Calculated properties

AlTaO4 [Pbcn], neutral O vacancy | r2SCAN with the RPA's correction | RPA-corrected oxygen vacancy formation energy 7.07 eV